We ran r2SCAN meta-GGA on Sm4Si2O7Se3 in No. 141 and found that its average partial charge on samarium by Bader partitioning is 2.11 e, its average partial charge on silicon by Bader partitioning is 3.31 e, its average partial charge on oxygen by Bader partitioning is -1.61 e and its average partial charge on selenium by Bader partitioning is -1.26 e. When Fe21Mo2B6 in No. 225 is calculated with r2SCAN meta-GGA, the average partial charge on molybdenum by Bader partitioning is 0.52 e, the average partial charge on iron by Bader partitioning is 0.20 e and the average partial charge on boron by Bader partitioning is -0.87 e.